{"formula": "rubidium tantalum niobium oxide Rb2TaNbO6", "sg": "No. 44", "xc": "HSE06 hybrid DFT", "unit cell volume [Å³]": 270.4, "number of formula units Z": 2}